According to r²SCAN, tetragonal As2La2O2PdRh (space group P-4m2, no. 115) has an average QTAIM charge of La of 2.01 e, an average QTAIM charge of Rh of -0.29 e, an average QTAIM charge of Pd of -0.27 e, an average QTAIM charge of As of -0.37 e and an average QTAIM charge of O of -1.36 e. At the r2SCAN+rVV10 level, monoclinic C7H6ClNO3S (space group P21/c, no. 14) shows an average QTAIM charge of C of 0.01 e, an average QTAIM charge of H of 0.13 e, an average QTAIM charge of O of -0.78 e, an average QTAIM charge of N of 0.35 e, an average QTAIM charge of S of 1.41 e and an average QTAIM charge of Cl of -0.24 e.